Computed values

rhombohedral Au2CuSn [R3m, #160], -1% biaxial strain in the (10-10) plane by GGA-PBEsol -> lowest optical phonon at the zone centre (negative if imaginary) 78.28 cm⁻¹
Mo(110)/Y2Si2O7(110) interface by r²SCAN+rVV10 (remark: this method failed a lab check: a work of adhesion's change between two substrates) -> work of separation 1.24 J/m², work of adhesion (at most twice the metal's surface energy) 1.24 J/m², contact angle 129 degrees